| crystal | space group | functional | result |
|---|---|---|---|
| HgZnS2 | Pmc21 | HSE06 | volume of the unit cell 182.1 Å³; number of atoms in the cell 8 |
| Sr3Se2Te | P-3m1 | r²SCAN | conventional cell volume (Z = 1) 198.7 Å³ |
| rock-salt NaF | - | PBE+D4 | unit cell volume 103.7 Å³; number of formula units Z 4 |
| Ti₅WRu₄ | P4/mmm | r2SCAN+SOC | volume of the conventional unit cell (10 atoms) 147.2 Å³ |
| ThRu | Cmcm | PBE | volume of the unit cell (Z = 4) 180.1 Å³ |
| Cu2Mg3(AsO4)3 | C2/c | r2SCAN+U | unit cell volume (Z = 4) 949.6 Å³ |
| Sc₃RuIr₂Ga₃ | P6̄2m | r²SCAN | unit-cell volume (Z = 1) 148.9 Å³; volume per atom 16.54 Å³ |
| Fe₂CoPd | P4/mmm | PBEsol | volume of the unit cell (4 atoms) 48.83 Å³ |
| Li₂LaAlO₄ | I4̄2m | LDA | volume of the unit cell 172.5 Å³; number of formula units Z 2 |
| CsAu3Se2 | P-3m1 | r2SCAN+rVV10 | volume of the conventional unit cell 175.9 Å³; number of formula units Z 1 |
| WRhCo2 | P4/mmm | MACE-MPA-0 (machine-learned potential) | unit-cell volume 50.76 Å³; number of formula units Z 1 |
| Eu2Mn2RuGe5 | Ibam | PBE+U | cell volume V (Z = 4) 758.4 Å³ |
| Ca₅Nb₅O₁₇ | Pnnm | r²SCAN | volume of the conventional unit cell 697.1 Å³; number of atoms in the cell 54; volume per atom 12.91 Å³ |
| BaSrMo₂O₆ | P4/mmm | r²SCAN | unit cell volume 129.8 Å³; number of atoms in the cell 10; volume per atom 12.98 Å³ |
| Sn2GeSi | C2/m | PET-OMAD-S (machine-learned potential) | unit-cell volume (16 atoms) 441.0 Å³ |
| Sc₃TiO₆ | R3̄ | r²SCAN | cell volume V (hexagonal axes) 699.0 Å³; number of atoms in the cell 60 |